Calculated properties

With r2SCAN+rVV10, we obtain for C6H12N6O10Zn (P-1) a distance to the next valence band of 0.15 eV. Calculations on Ag2BaGeSe3S (Cm) with r2SCAN meta-GGA yield a shortest distance from Ag to its first shell of neighbours of 2.605 Å and a longest distance from Ag to its first shell of neighbours of 2.742 Å. Calculations on AlGa2PSb2 (Imm2) with r2SCAN meta-GGA yield a hole mass (harmonic mean over directions) of 0.161 m_e. With r2SCAN+rVV10, we obtain for ZrSc2N3 (Immm) a density of states within about 0.2 eV of the Fermi level of 0.182 states/eV per atom. Calculations on MoHf4 (C2/m) with AM05 (remark: doubtful: it includes the strain energy of another functional's geometry) yield an energy of formation of 0.04 eV/atom. Calculations on cubic ZnSe(110) grown on orthorhombic Sb2Se3(101), fit 2 with r2SCAN+rVV10 yield a work of separation of 0.262 J/m², a shortest distance across of 2.63 Å and an interface dipole of 0.531 eV. With r2SCAN meta-GGA, we obtain for NpTh3N6 (R-3) an energy above hull of 0.0 meV/atom, a cohesive energy of 6.84 eV/atom, a density of 9.90 g/cm³ and a formation energy with spin-orbit coupling of -1.780 eV/atom. Calculations on BeB2O4 (Cc) with r2SCAN meta-GGA yield a bulk modulus of 245 GPa. With r2SCAN+rVV10, we obtain for the (112) face of ordered ZnTe0.5Se0.5 (P-4m2) (terminated by Zn2TeSe over Zn2TeSe) a computed gap at face of 1.47 eV. With r2SCAN with HSE06's shift, we obtain for amorphous Si–B (60 at.% Si and 40 at.% B, density 2.215 g/cm³) (remark: a learned potential made the glass; this method failed a lab check: refractive index) a refractive index at 633 nm of 3.772. With r2SCAN meta-GGA, we obtain for Ga3Ir4TaCa2 (P-4m2) a width of hyperbolic range of 0.00 eV and a mean interband ε2 from 800 to 2500 nm of 30. With r2SCAN+D4, we obtain for ordered Rb2Te0.5Se0.5 (P4/mmm) a lowest optical phonon at the zone centre (negative if imaginary) of 49.92 cm⁻¹, a mean electronic relative permittivity of 3.167, a long-wavelength refractive index (mean over directions) of 1.780 and a birefringence (extraordinary less ordinary index) of 0.003.